Compound; Symmetry; Case; Theory; Remark; Result
Rh4In3Sn; I4/mmm; -; DFT (r2SCAN); -; "interband ε2 (0.5 eV) 24; interband ε2 (0.75 eV) 14; interband ε2 (1 eV) 14; interband ε2 (1.25 eV) 13; interband ε2 (1.5 eV) 12; interband ε2 (2 eV) 14"
SrCaMgP2; Cmc2_1; -; r2SCAN+rVV10; -; "vibrational free energy (50 K) 37 meV/atom; vibrational free energy (100 K) 34 meV/atom; vibrational free energy (200 K) 19 meV/atom; vibrational free energy (298 K) -7 meV/atom; vibrational free energy (600 K) -127 meV/atom; vibrational free energy (1000 K) -346 meV/atom"
CuGaAlO3(OH); Pmn2_1; -; hybrid DFT (HSE06); -; computed least direct gap 3.61 eV
YScO3 (yttrium orthoscandate); Imma; XPS O 1s signal, reference: IrO2, in space group 136; DFT (r2SCAN); -; "binding energy from the valence band top 527.94 eV; binding energy shift -2.06 eV; initial state part of the shift -3.61 eV; screening part of the shift 1.55 eV"
Sc2MgHf; R3m; -; DFT (r2SCAN); -; sizes of spin moments (with spin-orbit coupling, Sc) 0.27 μB
Zr2Ni2Sn; P4/mbm; -; DFT (r2SCAN); -; "elastic constant (C11) 233 GPa; elastic constant (C12) 100 GPa; elastic constant (C13) 110 GPa; elastic constant (C33) 206 GPa; elastic constant (C44) 73.9 GPa; elastic constant (C66) 74.0 GPa"
IrNiCu2Ag3; Cm; -; r2SCAN-L; doubtful: it includes the strain energy of another functional's geometry; formation energy 0.25 eV per atom
Rb4InSbBr12; P4/mmm; -; r2SCAN+rVV10 shifted to the HSE06 gap; -; "computed onset above band gap 0.44 eV; onset of direct absorption at 10 per μm 1.97 eV; direct absorption at 589 nm 16 per μm; efficiency of an ideal solar cell 0.5 μm thick by direct absorption 20.0 %"
P6/mmm TaB2(10-12) on C2221 Y3TaO7(110); -; -; r2SCAN+rVV10; this method failed a lab check: work of separation; work of separation 2.23 J/m²
amorphous As41Ge24Te27Se8; -; -; r2SCAN+rVV10; a learned potential made the glass; "harmonic heat capacity (500 K) 0.276 J/(g K); harmonic heat capacity (600 K) 0.277 J/(g K)"
MnGeF6; P2_1/c; -; r2SCAN+U; -; "electron density of states mass 0.60 m_e; effective density of conduction states at 300 K 1.2e+19 per cm³; distance to the next conduction band of its spin 1.42 eV; hole mass 4.5 m_e; hole density of states mass 6.4 m_e; effective density of valence states at 300 K 4e+20 per cm³"
RbBe2PH2; Cmcm; -; DFT (r2SCAN); -; mean electron effective mass 0.57 electron masses